Simulation summary

## RuIr7 [Fm-3m]
vdW-DF3-opt1 results
cell volume V: 452.1 Å³
number of atoms in the cell: 32